First-principles data

Ti2Cu (#11)
functional: PBEsol
volume of the unit cell (6 atoms): 87.97 Å³

La2Rh4In3 (#64)
functional: r2SCAN
volume of the unit cell: 741.6 Å³
number of atoms in the cell: 36

Au8In2Ge (#71)
functional: PBEsol
volume of the unit cell: 412.2 Å³
number of formula units Z: 2
volume per atom: 18.74 Å³

W2S3Se (#156)
functional: GFN1-xTB (tight binding)
volume of the unit cell: 104.6 Å³
number of formula units Z: 1
volume per atom: 17.44 Å³

Ta4V2Au3C3 (C2/c)
functional: r2SCAN
volume of the unit cell (48 atoms): 671.0 Å³
volume per atom: 13.98 Å³

TiTaSb (#139)
functional: r2SCAN
volume of the unit cell (Z = 4): 234.5 Å³
volume per atom: 19.54 Å³

Ti5Se6Te4 (#164)
functional: rVV10
volume of the unit cell: 371.4 Å³
number of formula units Z: 1
volume per atom: 24.76 Å³

RhCo (#166)
functional: revPBE
volume of the unit cell (hexagonal axes, 6 atoms): 77.64 Å³

ordered Sn0.1Ge0.3Si0.6 (#44)
functional: PBEsol
volume of the unit cell: 440.2 Å³
number of atoms in the cell: 20

AuGaSSe (#160)
functional: PET-OMat-S (machine-learned potential)
volume of the unit cell (hexagonal axes, Z = 3): 231.8 Å³
volume per atom: 19.32 Å³

HfTa2Ti3N6 (#187)
functional: HSE06
volume of the unit cell: 121.1 Å³
number of formula units Z: 1

Ti3InN4 (#221)
functional: r2SCAN
volume of the unit cell (8 atoms): 83.25 Å³

4H-stannic sulfide (#186)
functional: LDA
volume of the unit cell: 130.5 Å³
number of atoms in the cell: 6

Ni6AuAg3InSn (#156)
functional: N12
volume of the unit cell (12 atoms): 188.7 Å³

In6SbAs4P (#8)
functional: r2SCAN
volume of the unit cell: 696.8 Å³
number of formula units Z: 2

InNpCl5 (#15)
functional: r2SCAN+U
volume of the unit cell: 967.7 Å³
number of atoms in the cell: 28